Calculated properties

Task: estimate the r²SCAN+SOC result for n-type carriers in Ga3AsSe3 (space group No. 8) (remark: The undoped crystal's own electrons and holes change the coefficient by 10 μV/K or more up to 10¹⁸ per cm³ at 900 K, and the second set's often at heavier doping and lower temperature too. Those values hang on the gap, and on giving electrons and holes the same relaxation time. r2SCAN usually makes a gap too narrow. HSE06 gives these bands a gap of 1.31 eV).
Answer: max. power factor/τ (T = 300 K) 6.2 ×10¹⁰ W/(m K² s), max. power factor/τ (T = 600 K) 22 ×10¹⁰ W/(m K² s) and max. power factor/τ (T = 900 K) 44 ×10¹⁰ W/(m K² s)

Q: What does HSE06+SOC give for holes in the valence band of trimagnesium diarsenate (space group No. 14) (remark: The holes are so heavy that they may hop rather than move in bands, which the calculation assumes)?
A: The max. power factor/τ (T = 300 K) is 17 ×10¹⁰ W/(m K² s), the max. power factor/τ (T = 600 K) is 15 ×10¹⁰ W/(m K² s) and the max. power factor/τ (T = 900 K) is 12 ×10¹⁰ W/(m K² s).

Q: What does r²SCAN+SOC give for holes in Pb5Zr3Ti2O15 (space group Cmm2)?
A: The max. power factor/τ (T = 300 K) is 6.0 ×10¹⁰ W/(m K² s), the max. power factor/τ (T = 600 K) is 16 ×10¹⁰ W/(m K² s) and the max. power factor/τ (T = 900 K) is 26 ×10¹⁰ W/(m K² s).

Task: estimate the HSE06+SOC result for n-type carriers in ordered Sb2Te1.5Se1.5 (space group No. 8).
Answer: max. power factor/τ (T = 300 K) 2.6 ×10¹⁰ W/(m K² s), max. power factor/τ (T = 600 K) 15 ×10¹⁰ W/(m K² s) and max. power factor/τ (T = 900 K) 33 ×10¹⁰ W/(m K² s)